[r2SCAN] PdAu4Zn5 (space group P4/mmm): E above hull = 9 meV per atom, atomization energy per atom = 2.81 eV per atom, density of states at the Fermi level = 0.26 per eV per atom, unenhanced Sommerfeld coefficient γ = 6.2 mJ/(mol K²), ρ_calc = 13.27 g/cc, formation energy with SOC = -0.301 eV per atom
[PBEsol+DMFT] mu-Co7Nb6: electronic specific heat coefficient = 67.67 mJ/(mol K²)
[PBEsol+DMFT] LaZrPd2Ge2 (space group P-3m1): electronic specific heat coefficient = 7.164 mJ/(mol K²)
[r2SCAN] T-Al18Mg3Mn2: E above hull = 0.0 meV per atom, atomization energy per atom = 3.41 eV per atom, density of states at the Fermi level = 0.37 per eV per atom, unenhanced Sommerfeld coefficient γ = 19.8 mJ/(mol K²), ρ_calc = 2.98 g/cc
[r2SCAN] D022 Pd3Tl: E above hull = 6 meV per atom, atomization energy per atom = 3.84 eV per atom, density of states at the Fermi level = 0.33 per eV per atom, unenhanced Sommerfeld coefficient γ = 3.16 mJ/(mol K²), ρ_calc = 13.16 g/cc, formation energy with SOC = -0.248 eV per atom
[r2SCAN] CuMg3Sn (space group Pmma, orthorhombic): E above hull = 172 meV per atom, atomization energy per atom = 2.49 eV per atom, density of states at the Fermi level = 0.33 per eV per atom, unenhanced Sommerfeld coefficient γ = 3.90 mJ/(mol K²), ρ_calc = 4.15 g/cc, formation energy with SOC = -0.028 eV per atom
[r2SCAN] Mg2AgAl2 (space group C2/m): E above hull = 86 meV per atom, atomization energy per atom = 2.72 eV per atom, density of states at the Fermi level = 0.30 per eV per atom, unenhanced Sommerfeld coefficient γ = 3.55 mJ/(mol K²), ρ_calc = 3.78 g/cc
[r2SCAN, harmonic, at constant volume] AlB6O18ScSr6 (space group R-3, rhombohedral), element: Sr: Cv (r2SCAN, harmonic, T = 298 K) = 531 J/(mol K)